First-principles data

With DFT-PBE, we obtain for niobium tantalum silicide (NbTa3Si4) (space group Pmm2) a unit-cell volume of 128.6 Å³ and a number of formula units Z of 1. Calculations on diiron boride (space group P-62m) with DFT (r2SCAN) yield a cell volume V of 83.16 Å³, a number of formula units Z of 3 and a volume per atom of 9.240 Å³. Calculations on barium strontium zirconium oxide (Ba4SrZr5O15) (space group Cmmm) with PET-MAD-S 1.6 (machine-learned potential) yield a volume of the unit cell of 736.0 Å³ and a number of formula units Z of 2. With MACE-MPA-0 (machine-learned potential), we obtain for indium aluminum phosphide (In3AlP4) (space group P3m1) a unit cell volume of 200.6 Å³ and a number of atoms in the cell of 8. With r2SCAN+U+rVV10, we obtain for sanguite (potassium copper trichloride) a conventional cell volume of 485.6 Å³, a number of formula units Z of 4 and a volume per atom of 24.28 Å³. Calculations on VWO4 (space group Pbcn) with r2SCAN+U yield a volume of the unit cell (Z = 4) of 254.9 Å³. With r2SCANh, we obtain for yttrium scandium aluminum nitride (YSc5AlN7) (space group R3m) a cell volume V (hexagonal axes) of 476.1 Å³, a number of formula units Z of 3 and a volume per atom of 11.34 Å³. With DFT (r2SCAN), we obtain for intermetallic Mg3Ag2Al7 (space group R-3m) a cell volume V (hexagonal axes) of 659.2 Å³, a number of atoms in the cell of 36 and a volume per atom of 18.31 Å³. With DFT (r2SCAN), we obtain for ThVN3 (space group Pm-3m) a unit cell volume (Z = 1) of 56.95 Å³. Calculations on Mg2Cu3Bi (space group R-3m) with hybrid DFT (HSE06) yield a volume of the unit cell (hexagonal axes, 18 atoms) of 336.0 Å³. Calculations on Hf2GeAs3 (space group P-4m2) with hybrid DFT (HSE06) yield a cell volume of 111.1 Å³, a number of atoms in the cell of 6 and a volume per atom of 18.51 Å³. With r2SCAN+D3(BJ), we obtain for La2SbSe (space group C2/m) a unit-cell volume of 252.1 Å³ and a number of atoms in the cell of 8. With DFT (r2SCAN), we obtain for zinc-blende ZnSe (space group F-43m) a conventional cell volume of 181.8 Å³, a number of formula units Z of 4 and a volume per atom of 22.73 Å³. Calculations on KSbF4 (space group C2) with DFT (r2SCAN) yield a volume of the unit cell of 212.5 Å³ and a number of formula units Z of 2. With DFT (r2SCAN), we obtain for barium cerium silver sulfide (Ba2CeAg5S6) (space group C2/m) a volume of the unit cell (28 atoms) of 667.2 Å³ and a volume per atom of 23.83 Å³. Calculations on NiGeO3 (space group R-3) with HSEsol yield a conventional cell volume (hexagonal axes, 30 atoms) of 280.0 Å³ and a volume per atom of 9.333 Å³. Calculations on copper silicide (CuSi) (space group F-43m) with DFT (r2SCAN) yield a unit cell volume (8 atoms) of 147.0 Å³. Calculations on ZnGa2Te2S2 (space group P1) with r2SCAN+rVV10 yield a unit-cell volume (Z = 1) of 176.8 Å³ and a volume per atom of 25.26 Å³. With DFT (r2SCAN), we obtain for indium telluride (In3Te2) (space group R-3m) a unit cell volume (hexagonal axes) of 465.6 Å³ and a number of formula units Z of 3. Calculations on Mn4Co5Ga (space group C2/m) with DFT (r2SCAN) yield a unit cell volume (Z = 2) of 228.6 Å³. Calculations on lanthanum copper aluminum oxide (LaCu2AlO4) (space group C2/m) with DFT-PBEsol yield a unit cell volume (16 atoms) of 218.6 Å³. With PET-OMAD-S (machine-learned potential), we obtain for NaSbSSe (space group R3m) a unit-cell volume (hexagonal axes) of 291.4 Å³ and a number of atoms in the cell of 12. Calculations on TaNiAl2 (space group I-4m2) with EAM (force field) (remark: doubtful: it relaxed to a cell whose proportions differ from the given one's by over 8%) yield a cell volume V (Z = 2) of 121.4 Å³ and a volume per atom of 15.17 Å³. With r2SCAN+U, we obtain for strontium cobalt ruthenium oxide (Sr3CoRuO6) (space group C2/c) a unit cell volume (Z = 4) of 596.2 Å³.